DFT results

Cs3Bi2Br6Cl3 in P-3m1 was studied in r2SCAN+rVV10, where its V_zz at the Bi nucleus equals -3.24 ×10²¹ V/m², its Bi-site field-gradient asymmetry parameter equals 0.00, its size of the Bi NMR quadrupolar coupling C_Q equals 33.1 MHz, its highest Bi NQR frequency equals 5.51 MHz, its V_zz at the Br nucleus equals 26.6 ×10²¹ V/m² and its Br-site field-gradient asymmetry parameter equals 0.00.